orthorhombic ScSi₂ (space group Cmcm) / PET-OMAD-S (machine-learned potential) / lowest zone-center optical phonon frequency (negative if imaginary) 159.0 cm-1
triclinic Pd₂Au₁₃ (space group P1̄) / r2SCAN / Drude plasma frequency 7.00 eV / Fermi velocity vF (rms) 10.5 ×10⁵ m/s / product of electrical resistivity ρ and carrier mean free path λ 11.1 ×10⁻¹⁶ Ω m² / plasma frequency along the direction where it is lowest 6.47 eV / max. plasma freq. 7.47 eV / best-axis ρλ 10.1 ×10⁻¹⁶ Ω m²
orthorhombic BaAu₁₀Sb (space group Pmmm) / r2SCAN / absorption cross section per unit volume of a small sphere in water from 400 to 700 nm 20 μm²/μm³ / absorption cross section per unit volume of a small sphere in water from 700 to 1350 nm 4.7 μm²/μm³
Cu2RuPtZn (space group C2) / PET-OMAD-S (machine-learned potential) / volume per atom 13 Å³ per atom
tetragonal MgCd₄S₅ (space group I4̄), Ni replacing Mg (Ni_Mg), optimal growth conditions for forming the defect / r2SCAN+rVV10 with HSE06 band edges / defect formation energy at the valence band maximum (q = +2) 0.60 eV / defect formation energy at the valence band maximum (q = +1) -0.10 eV / defect formation energy at the valence band maximum (q = 0) 0.52 eV / defect formation energy at the valence band maximum (q = -1) 2.95 eV / defect formation energy at the valence band maximum (q = -2) 6.50 eV
orthorhombic GeAs₂ (space group Pbam) / r2SCAN+rVV10 / energy above the convex hull 0.0 meV per atom / E_coh 3.45 eV/atom / density ρ 5.13 g/cc
orthorhombic SbNS₂Cl₆ (space group Immm) / r2SCAN+rVV10 / formation energy -0.5 eV/atom
orthorhombic Ba₂AuSi (space group Cmcm) / r2SCAN / main component Vzz of the EFG tensor at Si -3.36 ×10²¹ V/m² / quadrupole asymmetry parameter for silicon 0.82